{"compound": "TiAs2O6F2", "space_group": "P-3m1, no. 164", "method": "HSE06+D3", "CBM effective mass [m_e]": 0.97}
{"compound": "TiTaO4", "space_group": "P2_1/c, no. 14", "method": "r2SCAN+U", "CBM effective mass [m_e]": 0.81}